Simulation summary

revTPSS predicts that rock-salt CeN has a unit cell volume (8 atoms) of 127.0 Å³ and a volume per atom of 15.88 Å³.

DFT-PBEsol gives MgZnO2 [P3m1] a unit cell volume of 47.31 Å³ and a number of formula units Z of 1.

GAM gives In4AlAs4Sb [Imm2] a unit cell volume of 616.4 Å³ and a number of atoms in the cell of 20.

PET-OMat-S (machine-learned potential) gives Ba3NiRu2Ir3Sb6 [F222] a unit cell volume (Z = 4) of 1512 Å³ and a volume per atom of 25.20 Å³.

DFT-r2SCAN predicts that Nb4N5 [I4/m] has a unit cell volume (18 atoms) of 202.6 Å³.

vdW-DF3-opt2 predicts that chalcopyrite CdGeAs2 [I-42d] has a unit cell volume of 409.6 Å³ and a number of atoms in the cell of 16.

r²SCAN+SOC predicts that ZrTa2Ge2Si4 [C222] has a unit cell volume of 280.1 Å³ and a number of atoms in the cell of 18.

AM05 gives Cd4Al6O12S [I-43m] a unit cell volume (Z = 2) of 702.9 Å³.

PET-OMat-S (machine-learned potential) predicts that PbSrSn2O6 [P-6m2] has a unit cell volume of 157.6 Å³ and a number of formula units Z of 1.

MACE-MPA-0 (machine-learned potential) gives LaYO3 [P3m1] a unit cell volume (15 atoms) of 228.5 Å³.

r²SCAN+rVV10 predicts that B33 ZrNi [Cmcm] has a unit cell volume (Z = 4) of 131.1 Å³.

DFT-HSE06 gives HgZnO2 [R-3m] a unit cell volume (hexagonal axes) of 164.0 Å³ and a number of atoms in the cell of 12.